Within DFT (r2SCAN), Na5Bi(P2O7)2 (P-1) is found to have a calculated direct band gap with SOC of 4.24 eV. Within r2SCAN with HSE06 band edges, an O interstitial (O<sub>i</sub>) in Hf<sub>7</sub>ZrO<sub>16</sub> (P1) (remark: further charges may be stable) is found to have a (+/0) charge transition level above the VBM of 0.83 eV, a (+/0) charge transition level below the CBM of 5.08 eV, a (0/2-) charge transition level above the VBM of 2.18 eV and a (0/2-) charge transition level below the CBM of 3.73 eV. La on Zr's site next to a vacancy of O in monoclinic ZrO2 (P21/c) was studied in hybrid DFT (HSE06), where its (2+/+) charge transition level above the VBM equals 0.25 eV, its (2+/+) charge transition level below the CBM equals 4.96 eV, its (+/0) charge transition level above the VBM equals 3.94 eV, its (+/0) charge transition level below the CBM equals 1.27 eV, its (0/-) charge transition level above the VBM equals 4.51 eV and its (0/-) charge transition level below the CBM equals 0.69 eV. Within DFT (r2SCAN), Ni<sub>6</sub>Ir<sub>7</sub> (R-3m) is found to have a ΔE<sub>f</sub> of 0.42 eV/atom. orthorhombic ZnGeN2 (Pna21) (temperature: 300) was studied in DFT (r2SCAN), where its lattice thermal conductivity along the most conductive direction at room temperature (BTE, r2SCAN) equals 68.74 W m-1 K-1, its lattice contribution to the thermal conductivity at room temperature (directional average, single isotope per element, r2SCAN + BTE) equals 70.27 W m-1 K-1, its 4ph scattering rate Γ<sub>4ph</sub> normalised by the total rate for heat-carrying modes at room temperature (BTE with r2SCAN force constants) equals 4.0 %, its Λ<sub>50</sub> at room temperature (phonon BTE, r2SCAN) equals 464.3 nm, its r2SCAN-BTE κ<sub>l</sub> ∥ a at room temperature equals 62.58 W m-1 K-1 and its lattice thermal conductivity along the b axis at room temperature (BTE, r2SCAN) equals 64.15 W m-1 K-1. La8ZnAl2 (Immm) was studied in DFT (r2SCAN), where its La 5d contribution to N(E<sub>F</sub>) in states per eV per La atom equals 1.10, its La 4f contribution to N(E<sub>F</sub>) in states per eV per La atom equals 0.13, its Zn 3d contribution to N(E<sub>F</sub>) in states per eV per Zn atom equals 0.013 and its Al 3p contribution to N(E<sub>F</sub>) in states per eV per Al atom equals 0.37. V<sub>4</sub>Rh<sub>5</sub>In (P4/mmm) was studied in DFT (r2SCAN), where its CIELAB lightness equals 83, its CIE a* equals -1, its CIE b* equals 0.00 and its CIELAB chroma C* equals 1. Zr3Si2 (P4/mbm) was studied in DFT (r2SCAN), where its volume equals 18.7 Å³ per atom. Within r2SCAN+rVV10, Bi<sub>3</sub>TeSe<sub>3</sub> (P2<sub>1</sub>/m) is found to have a volume of 32.3 Å³ per atom. BaSnBi<sub>2</sub> (Cmcm) was studied in v2-sregTM (remark: doubtful), where its electronic density of states near the Fermi level (within about 0.2 eV) equals 0.426 states/eV per atom. YCo2In5 (Immm) was studied in r2SCAN+SOC, where its orbital moment per Co atom (M ∥ a) equals 0.080 μ_B. Within DFT (r2SCAN), Pb3MgSe2S2 (I4/mmm) is found to have a ρ of 6.88 g/cm³, an E<sub>hull</sub> (compound itself excluded from the hull) of 116 meV/atom and an E<sub>coh</sub> per atom of 3.45 eV/atom. Within r2SCAN+rVV10, La<sub>5</sub>Sb<sub>2</sub> (C2/c) is found to have an electron occupation of the 5p subshell per antimony atom of 3.5 and a normalized first moment of the occupied Sb 5p projected density of states about E<sub>F</sub> of -2.71 eV. HfAlC<sub>2</sub> (P4/mmm) was studied in DFT-LDA, where its min. optical phonon freq. at Γ (imag. as negative) equals 165.0 cm⁻¹. Within hybrid DFT (HSE06), Li<sub>4</sub>Ra<sub>3</sub>P<sub>4</sub> (Immm) is found to have a calculated E<sub>g</sub> of 1.05 eV. Co<sub>2</sub>(PO<sub>4</sub>)Cl (C2/c) was studied in r2SCAN+U, where its ∂E<sub>g</sub>/∂p equals -10.7 meV/GPa, its calculated V(dE_g/dV) equals 1.06 eV, its calculated a<sub>V</sub> (lowest direct gap) equals 0.85 eV, its fractional change in magnetic moment per fractional change in volume equals 0.06 and its bulk modulus B equals 99.4 GPa. Within r2SCAN+rVV10, Hg<sub>3</sub>CdSe<sub>4</sub> (Pmn2<sub>1</sub>) is found to have an average self-force constant of Hg of 66 N/m, an average self-force constant of Cd of 86 N/m and an average self-force constant of Se of 110 N/m. LiHSeO<sub>3</sub> (P2<sub>1</sub>2<sub>1</sub>2<sub>1</sub>) was studied in DFT (r2SCAN), where its E_above_hull equals 0.0 meV/atom, its E<sub>coh</sub> per atom equals 3.80 eV/atom and its ρ equals 3.03 g/cm³. RbAgSe (P4/nmm) (using the RbNaSe cell parameters) was studied in AM05, where its calculated minimum vertical band gap equals 0.583 eV. Within DFT (r2SCAN), α-Bi<sub>2</sub>O<sub>3</sub> (biaxially strained by +1.6% in the (001) plane, cell otherwise fixed) (remark: without LO-TO splitting) is found to have a highest Γ-point phonon frequency of 546 cm⁻¹. Within hybrid DFT (HSE06), Na<sub>3</sub>Pd<sub>3</sub>RhO<sub>8</sub> (C2/m) is found to have a calculated E<sub>g</sub> of 0.92 eV. Sr<sub>8</sub>PtCu<sub>2</sub> (C2/m) was studied in r2SCAN+rVV10, where its V<sub>zz</sub> at the Cu nucleus equals 2.62 ×10²¹ V/m², its Cu quadrupolar asymmetry parameter η<sub>Q</sub> equals 1, its Cu NQCC (absolute value) equals 13.9 MHz and its highest zero-field quadrupole resonance frequency of the Cu nuclei equals 8.05 MHz. Within HSE06+D3, a sheet of Y<sub>2</sub>GeCl<sub>2</sub> (P-3m1) (2-layer) is found to have a calculated E<sub>g</sub> of 0.53 eV. the Zn (0001)/X1 oxyorthosilicate-type La<sub>2</sub>SiO<sub>5</sub> (100) interface was studied in r2SCAN+rVV10 (remark: this method failed a lab check: a work of adhesion's change between two substrates), where its reversible work per unit area to separate the interface into two free surfaces equals 0.76 J m⁻², its effective work of adhesion min(W<sub>sep</sub>, 2γ_metal) equals 0.76 J m⁻² and its contact angle θ equals 71 degrees. Within DFT (r2SCAN), sulvanite-type Cu<sub>3</sub>NbS<sub>4</sub> is found to have an E_above_hull of 0.0 meV/atom, an E<sub>coh</sub> per atom of 4.46 eV/atom and a ρ of 4.14 g/cm³. Within DFT (r2SCAN), the (101) surface of ZrWN2 (C2/m) is found to have a surface energy of 2.08 J m⁻². Gd2ZrO5 (C2/c) was studied in DFT (r2SCAN), where its modulus of elasticity in shear equals 62 GPa and its Young's modulus equals 164 GPa. Within DFT (r2SCAN), Mg<sub>6</sub>PtZn<sub>5</sub> (P2/m) is found to have a volume-normalised absorption cross-section of a small spherical particle in water over 400–700 nm of 9.1 μm²/μm³ and a volume-normalised absorption cross-section of a small spherical particle in water over 700–1350 nm of 1.6 μm²/μm³. CsFeSbCl<sub>6</sub> (C2) was studied in r2SCAN+U+rVV10, where its CBM effective mass equals 24.00 m_e. C10H14O4Pt (P-1) (+1% biaxial strain in the (001) plane, other dimensions held) was studied in rVV10, where its CBM effective mass equals 2.94 m_e. InAlBi2 (P2/m) was studied in r2SCAN+rVV10, where its modulus of elasticity in shear equals 17 GPa and its Young's modulus equals 43 GPa. Within DFT (r2SCAN), chalcopyrite LiInTe<sub>2</sub> (I-42d) is found to have a ρ of 4.69 g/cm³, an E<sub>hull</sub> (compound itself excluded from the hull) of -39 meV/atom and an E<sub>coh</sub> per atom of 2.91 eV/atom. When it is measured, the density is 4.87 g/cm³ (tetragonal).